Simulation summary

Task: estimate the r²SCAN result for the (100) surface of F6GaK2Li (Fm-3m).
Answer: surface energy σ 0.5 J/m²

Q: What does HSE give for the (10-10) surface of ScCu3Ga2 (P63/mmc) (10.7 Å film) (remark: doubtful: it includes the strain energy of another functional's geometry)?
A: The surface energy σ is 1.5 J/m².

Q: What does r2SCAN+rVV10 give for the (210) surface of Heusler Fe2GaV?
A: The surface energy σ is 2.7 J/m².

Task: estimate the MACE-MPA-0 (machine-learned potential) result for the (001) surface of Al6CoRh2Ru3 (Immm) (18.8-Å-thick slab).
Answer: surface energy σ 2.2 J/m²

Q: What does r2SCAN+rVV10 give for the (011) surface of C7H6CuMo2N4O7 (P-1) (outermost layer O (out of OH2), subsurface 2 H (out of OH2) and N)?
A: The surface energy σ is 0.4 J/m².

Q: What does r²SCAN give for the (001) surface of BiO4Zr (P-1) (outermost layer O, subsurface BiO)?
A: The surface energy σ is 0.9 J/m².

Task: estimate the r²SCAN result for the (11-20) surface of MgS4TeZn4 (R3m) (7.9-Å-thick slab).
Answer: surface energy σ 0.4 J/m²

Task: estimate the GGA-PBEsol result for the (001) surface of Si5V6 (Ibam).
Answer: surface energy σ 2.5 J/m²